Simulation summary

| compound | space group | method | remark | result |
|---|---|---|---|---|
| Ni2VO4 | Cmmm | r²SCAN+U | - | volume of the conventional unit cell 145.2 Å³; number of formula units Z 2 |
| Ba18Sr35CdO54 | P1 | DFT (r2SCAN) | - | volume of the conventional unit cell 1986 Å³; number of atoms in the cell 108 |
| TiBH | P63/mmc | DFT (r2SCAN) | - | volume of the conventional unit cell 93.72 Å³; number of atoms in the cell 12; volume per atom 7.810 Å³ |
| La5 P2 Si2 | Cmce, #64 | r²SCAN+rVV10 | - | volume of the conventional unit cell 961.9 Å³; number of atoms in the cell 36; volume per atom 26.72 Å³ |
| Au2 Ge2 La1 | I4/mmm, #139 | vdW-DF3-opt2 | - | volume of the conventional unit cell 209.2 Å³; number of formula units Z 2; volume per atom 20.92 Å³ |
| HfS | F-43m | DFT-PBEsol | - | volume of the conventional unit cell 177.0 Å³; number of formula units Z 4 |
| TaNb2VO10 | Amm2 | DFT (r2SCAN) | - | volume of the conventional unit cell (Z = 2) 455.1 Å³ |
| Ga2P2HCl | P21/m | r²SCAN+rVV10 | - | volume of the conventional unit cell 961.0 Å³; number of atoms in the cell 48 |
| Ni2 O5 Y2 | P-1, #2 | r²SCAN+U | - | volume of the conventional unit cell (Z = 8) 895.7 Å³ |
| YRh2Ga5 | Immm | DFT (r2SCAN) | - | volume of the conventional unit cell 276.8 Å³; number of formula units Z 2 |
| Mo1 Se4 Ti1 | Pmma, #51 | PBE+D3(BJ) | - | volume of the conventional unit cell 242.4 Å³; number of atoms in the cell 12 |
| Lu2 Ni1 O4 | Fmmm, #69 | HISS | - | volume of the conventional unit cell 321.1 Å³; number of atoms in the cell 28; volume per atom 11.47 Å³ |
| ScMg2Pd | F-43m | DFT (r2SCAN) | - | volume of the conventional unit cell 300.8 Å³; number of atoms in the cell 16 |
| Al1 As1 Ga2 P2 | P3m1, #156 | DFT-PBE | - | volume of the conventional unit cell (6 atoms) 130.6 Å³ |
| Sc4GeSe3 | Cmmm | DFT-PBEsol | - | volume of the conventional unit cell (16 atoms) 318.7 Å³ |
| Ir1 Rh1 Sn4 | P4/mmm, #123 | BLYP | - | volume of the conventional unit cell (Z = 1) 142.3 Å³ |
| Ba4 Br2 Sb5 | I4/mmm, #139 | r²SCAN+rVV10 | - | volume of the conventional unit cell (22 atoms) 768.7 Å³ |
| Ho1 P2 Ru2 | I4/mmm, #139 | DFT (r2SCAN) | - | volume of the conventional unit cell (Z = 2) 154.0 Å³ |
| Ag2 Pd3 Pt1 S6 | P-3m1, #164 | WC | - | volume of the conventional unit cell 212.4 Å³; number of atoms in the cell 12 |
| Mn2PBr | P3m1 | DFT (LDA) | doubtful: the cell isn't fully relaxed | volume of the conventional unit cell (Z = 1) 67.67 Å³; volume per atom 16.92 Å³ |
| δ-LiV2O5 | - | PBE0 | - | volume of the conventional unit cell 402.6 Å³; number of formula units Z 4 |
| Ba1 Be2 O7 Si2 | Fmm2, #42 | DFT (r2SCAN) | - | volume of the conventional unit cell (Z = 4) 535.7 Å³ |
| C1 Hf2 P1 Zr1 | R3m, #160 | DFT-PBEsol | - | volume of the conventional unit cell (hexagonal axes, 15 atoms) 251.3 Å³ |
| Al1 Nb1 O5 Sr1 | C2/c, #15 | SevenNet-0 (machine-learned potential) | - | volume of the conventional unit cell 441.5 Å³; number of atoms in the cell 32 |
| S7 Te1 V1 W3 | P3m1, #156 | HSE06+D3(BJ) | - | volume of the conventional unit cell (Z = 1) 208.2 Å³ |
| CaScSb | P4/nmm | DFT-PBEsol | - | volume of the conventional unit cell (6 atoms) 158.0 Å³; volume per atom 26.33 Å³ |
| RbMnHP3O10 | C2/c | r²SCAN+U | - | volume of the conventional unit cell 882.6 Å³; number of formula units Z 4; volume per atom 13.79 Å³ |
| TiPdSi | P63mc | MACE-MPA-0 (machine-learned potential) | doubtful: it relaxed to a cell whose proportions differ from the given one's by over 8% | volume of the conventional unit cell (6 atoms) 89.59 Å³ |
| ordered Ta3Ge0.5Si0.5 | Pm-3, #200 | SevenNet-0 (machine-learned potential) | - | volume of the conventional unit cell 136.7 Å³; number of atoms in the cell 8; volume per atom 17.09 Å³ |
| Y2Ir2Cu | Immm | MACE-MPA-0 (machine-learned potential) | - | volume of the conventional unit cell (Z = 2) 199.3 Å³ |
| ordered ZnS0.75Se0.25 | I4/mmm, #139 | mBEEF | - | volume of the conventional unit cell (16 atoms) 273.8 Å³; volume per atom 17.11 Å³ |
| C2 N2 O1 | Pbca, #61 | r²SCAN+D3(BJ) | - | volume of the conventional unit cell (40 atoms) 579.6 Å³ |